DFT results

Holes in TaIrSi (Pnma) was studied in r²SCAN with spin–orbit coupling (remark: The undoped crystal's own electrons and holes change the coefficient by 10 μV/K or more up to 10²¹ per cm³ at 300 K, up to 10²¹ at 600 K and up to 10²¹ at 900 K, and the second set's often at heavier doping and lower temperature too. Those values, of which some even have their sign reversed, hang on the overlap, and on giving electrons and holes the same relaxation time. HSE06 gives these bands no gap), where its S (900 K, doping 1e+18 cm⁻³) equals -5 uV/K, its S (900 K, doping 1e+19 cm⁻³) equals -5 uV/K, its S (900 K, doping 1e+20 cm⁻³) equals -4 uV/K and its S (900 K, doping 1e+21 cm⁻³) equals 1 uV/K.

Within HSE06 with spin–orbit coupling, electron carriers in AlAgP2S6 (C2, monoclinic) is found to have a S (900 K, doping 1e+18 cm⁻³) of -569 uV/K, a S (900 K, doping 1e+19 cm⁻³) of -374 uV/K, a S (900 K, doping 1e+20 cm⁻³) of -205 uV/K and a S (900 K, doping 1e+21 cm⁻³) of -126 uV/K.

Within r²SCAN with spin–orbit coupling, electron carriers in CdC6O4Cl2·3H2O (C2/c, monoclinic) (remark: The undoped crystal's own electrons and holes change the coefficient by 10 μV/K or more up to 10¹⁸ per cm³ at 900 K, and the second set's often at heavier doping and lower temperature too. Those values hang on the gap, and on giving electrons and holes the same relaxation time. r2SCAN usually makes a gap too narrow. HSE06 gives these bands a gap of 2.11 eV; The electrons are so heavy that they may hop rather than move in bands, which the calculation assumes) is found to have a S (900 K, doping 1e+18 cm⁻³) of -556 uV/K, a S (900 K, doping 1e+19 cm⁻³) of -546 uV/K, a S (900 K, doping 1e+20 cm⁻³) of -350 uV/K and a S (900 K, doping 1e+21 cm⁻³) of -144 uV/K.

Electron carriers in MgSiAsP (I212121, orthorhombic) was studied in r²SCAN with spin–orbit coupling, where its S (900 K, doping 1e+18 cm⁻³) equals -552 uV/K, its S (900 K, doping 1e+19 cm⁻³) equals -358 uV/K, its S (900 K, doping 1e+20 cm⁻³) equals -192 uV/K and its S (900 K, doping 1e+21 cm⁻³) equals -83 uV/K.

Within HSE06 with spin–orbit coupling, holes in orthorhombic silicon diselenide is found to have a S (900 K, doping 1e+18 cm⁻³) of 736 uV/K, a S (900 K, doping 1e+19 cm⁻³) of 537 uV/K, a S (900 K, doping 1e+20 cm⁻³) of 340 uV/K and a S (900 K, doping 1e+21 cm⁻³) of 148 uV/K.

Holes in sodium bromate (NaBrO3) (P213, cubic) was studied in r²SCAN with spin–orbit coupling (remark: The holes are so heavy that they may hop rather than move in bands, which the calculation assumes), where its S (900 K, doping 1e+18 cm⁻³) equals 839 uV/K, its S (900 K, doping 1e+19 cm⁻³) equals 641 uV/K, its S (900 K, doping 1e+20 cm⁻³) equals 442 uV/K and its S (900 K, doping 1e+21 cm⁻³) equals 240 uV/K.

Within r²SCAN with spin–orbit coupling, holes in PbFCl-type strontium fluorobromide is found to have a S (900 K, doping 1e+18 cm⁻³) of 834 uV/K, a S (900 K, doping 1e+19 cm⁻³) of 635 uV/K, a S (900 K, doping 1e+20 cm⁻³) of 438 uV/K and a S (900 K, doping 1e+21 cm⁻³) of 245 uV/K.

Within r²SCAN with spin–orbit coupling, electron carriers in marcasite-type ruthenium diantimonide (remark: The undoped crystal's own electrons and holes change the coefficient by 10 μV/K or more up to 10¹⁹ per cm³ at 300 K, up to 10²⁰ at 600 K and up to 10²⁰ at 900 K, and the second set's often at heavier doping and lower temperature too. Those values, of which some even have their sign reversed, hang on the gap, and on giving electrons and holes the same relaxation time. HSE06 gives these bands a gap of 0.52 eV) is found to have a S (900 K, doping 1e+18 cm⁻³) of 68 uV/K, a S (900 K, doping 1e+19 cm⁻³) of 49 uV/K, a S (900 K, doping 1e+20 cm⁻³) of -109 uV/K and a S (900 K, doping 1e+21 cm⁻³) of -130 uV/K.

Within HSE06 with spin–orbit coupling, holes in CsSrF3 (Pm-3m) is found to have a S (900 K, doping 1e+18 cm⁻³) of 929 uV/K, a S (900 K, doping 1e+19 cm⁻³) of 731 uV/K, a S (900 K, doping 1e+20 cm⁻³) of 532 uV/K and a S (900 K, doping 1e+21 cm⁻³) of 334 uV/K.

Within r²SCAN with spin–orbit coupling, electron carriers in Ag3RbS2 (C2/m, monoclinic) (remark: The undoped crystal's own electrons and holes change the coefficient by 10 μV/K or more up to 10¹⁸ per cm³ at 600 K and up to 10¹⁹ at 900 K, and the second set's often at heavier doping and lower temperature too. Those values hang on the gap, and on giving electrons and holes the same relaxation time. r2SCAN usually makes a gap too narrow. HSE06 gives these bands a gap of 1.15 eV) is found to have a S (900 K, doping 1e+18 cm⁻³) of -230 uV/K, a S (900 K, doping 1e+19 cm⁻³) of -266 uV/K and a S (900 K, doping 1e+20 cm⁻³) of -121 uV/K.

Within HSE06 with spin–orbit coupling, holes in LiMgPO4 (Pnma) is found to have a S (900 K, doping 1e+18 cm⁻³) of 806 uV/K, a S (900 K, doping 1e+19 cm⁻³) of 607 uV/K, a S (900 K, doping 1e+20 cm⁻³) of 410 uV/K and a S (900 K, doping 1e+21 cm⁻³) of 219 uV/K.

Within HSE06 with spin–orbit coupling, holes in indium bismuthide (InBi) (P4/nmm, tetragonal) is found to have a S (900 K, doping 1e+18 cm⁻³) of 43 uV/K, a S (900 K, doping 1e+19 cm⁻³) of 44 uV/K, a S (900 K, doping 1e+20 cm⁻³) of 51 uV/K and a S (900 K, doping 1e+21 cm⁻³) of 59 uV/K.

Within HSE06 with spin–orbit coupling, electrons in Ca2Pd3O8 (R-3m) is found to have a S (900 K, doping 1e+18 cm⁻³) of -785 uV/K, a S (900 K, doping 1e+19 cm⁻³) of -586 uV/K, a S (900 K, doping 1e+20 cm⁻³) of -388 uV/K and a S (900 K, doping 1e+21 cm⁻³) of -188 uV/K.

Within r²SCAN with spin–orbit coupling, holes in CaSr2BaSb2O (I4mm, tetragonal) (remark: The undoped crystal's own electrons and holes change the coefficient by 10 μV/K or more up to 10¹⁸ per cm³ at 900 K, and the second set's often at heavier doping and lower temperature too. Those values hang on the gap, and on giving electrons and holes the same relaxation time. r2SCAN usually makes a gap too narrow. HSE06 gives these bands a gap of 1.27 eV) is found to have a S (900 K, doping 1e+18 cm⁻³) of 570 uV/K, a S (900 K, doping 1e+19 cm⁻³) of 382 uV/K, a S (900 K, doping 1e+20 cm⁻³) of 197 uV/K and a S (900 K, doping 1e+21 cm⁻³) of 78 uV/K.

Within r²SCAN with spin–orbit coupling, holes in SmMgTl (P-62m) (remark: The undoped crystal's own electrons and holes change the coefficient by 10 μV/K or more up to 10²⁰ per cm³ at 300 K, up to 10²⁰ at 600 K and up to 10²¹ at 900 K, and the second set's often at heavier doping and lower temperature too. Those values, of which some even have their sign reversed, hang on the overlap, and on giving electrons and holes the same relaxation time. r2SCAN can close a real gap. In the DFT code and without spin-orbit coupling, HSE06 gives these bands no gap) is found to have a S (900 K, doping 1e+18 cm⁻³) of -22 uV/K, a S (900 K, doping 1e+19 cm⁻³) of -20 uV/K, a S (900 K, doping 1e+20 cm⁻³) of -9 uV/K and a S (900 K, doping 1e+21 cm⁻³) of 61 uV/K.

Electron carriers in AlBiBr6 (P-1, triclinic) was studied in r²SCAN with spin–orbit coupling, where its S (900 K, doping 1e+18 cm⁻³) equals -685 uV/K, its S (900 K, doping 1e+19 cm⁻³) equals -486 uV/K, its S (900 K, doping 1e+20 cm⁻³) equals -287 uV/K and its S (900 K, doping 1e+21 cm⁻³) equals -72 uV/K.